Computed values

hybrid DFT (HSE06) predicts that interstitial H in In2AsP in I-42d has a (0/+) level relative to the valence band maximum of 0.91 eV and a (0/+) level's depth below the conduction band minimum of 0.00 eV.
hybrid DFT (HSE06) predicts that the Mg vacancy in Cd7MgTe8 in F-43m, cubic (remark: further charges may be stable) has a (2-/0) level relative to the valence band maximum of 0.57 eV and a (2-/0) level's depth below the conduction band minimum of 1.19 eV.
hybrid DFT (HSE06) predicts that the O vacancy in magnesium tantalate (MgTa2O6) in P4_2/mnm, tetragonal (site 8j at 0.3 0.3 0.32) (remark: further charges may be stable) has a (+/2+) level relative to the valence band maximum of 3.82 eV, a (+/2+) level's depth below the conduction band minimum of 0.58 eV, a (0/+) level relative to the valence band maximum of 3.97 eV and a (0/+) level's depth below the conduction band minimum of 0.44 eV.
PBE0 predicts that a Hf-on-Si substitution in beta-silicon nitride (remark: some electrons of Hf_Si(-2) may be the host's own) has a (2-/-) level relative to the valence band maximum of 5.44 eV.
r2SCAN with HSE06 band edges gives a Fe-on-Te substitution in γ-tellurium dioxide a (2-/-) level relative to the valence band maximum of 2.92 eV, a (2-/-) level's depth below the conduction band minimum of 1.33 eV, a (4-/2-) level relative to the valence band maximum of 3.80 eV and a (4-/2-) level's depth below the conduction band minimum of 0.44 eV.
r2SCAN+rVV10 with HSE06 band edges gives the Be vacancy in BeZn3Te4 in I-42m, tetragonal a (-/0) level relative to the valence band maximum of 0.20 eV, a (-/0) level's depth below the conduction band minimum of 2.59 eV, a (2-/-) level relative to the valence band maximum of 0.57 eV and a (2-/-) level's depth below the conduction band minimum of 2.21 eV.
hybrid DFT (HSE06) predicts that a Si-on-P substitution in hexagonal lithium phosphide in P6_3/mmc, hexagonal has a (0/+) level relative to the valence band maximum of 0.14 eV, a (0/+) level's depth below the conduction band minimum of 1.16 eV, a (-/0) level relative to the valence band maximum of 0.71 eV and a (-/0) level's depth below the conduction band minimum of 0.59 eV.
r2SCAN+rVV10 with HSE06 band edges gives a N-on-Sb substitution in KSb in P2_1/c, monoclinic (site 4e at 0.32 0.6 0.29) a (0/+) level relative to the valence band maximum of 0.20 eV, a (0/+) level's depth below the conduction band minimum of 1.03 eV, a (-/0) level relative to the valence band maximum of 1.16 eV and a (-/0) level's depth below the conduction band minimum of 0.07 eV.